Calculated properties

[DFT (r2SCAN)] NbRuB3 (Cmcm, no. 63): formation energy per atom = -0.60 eV/atom
[DFT (PBEsol)] EuZn2GaSi (I4mm, no. 107): formation energy per atom = -0.47 eV/atom
[DFT (r2SCAN)] CsBS3O11 (P21/c, no. 14): formation energy per atom = -1.65 eV/atom
[r2SCAN+rVV10] Cd2GeSiAs4 (I-4, no. 82): formation energy per atom = -0.16 eV/atom
[r2SCAN+rVV10] CsCuHfTe2S (Cmcm): formation energy per atom = -1.09 eV/atom
[DFT (r2SCAN)] NaPt3O4 (Pm-3n): formation energy per atom = -0.91 eV/atom
[DFT (r2SCAN)] Mg3Rh2AgIn3 (P-62m): formation energy per atom = -0.32 eV/atom
[DFT (r2SCAN)] SrBeGeO4 (I-4): formation energy per atom = -2.64 eV/atom